Computed values

| crystal | symmetry | system | method | calculated band gap [eV] | measured |
|---|---|---|---|---|---|
| BrCl2O3Y3 | #59 | - | HSE06 hybrid DFT | 6.13 | - |
| thorium tritelluride | #11 | - | rev-vdW-DF2 | 0.31 | - |
| rock-salt cesium chloride | - | - | r2SCAN meta-GGA | 5.50 | CsCl (Pm-3m): band gap 8.1 eV |
| beta′-AuZn | - | uniaxially strained by +1% along [111], zero transverse strain | WC | 0.00 | unstrained AuZn (CsCl type, Pm-3m): band gap 0 eV (a metal, no gap) |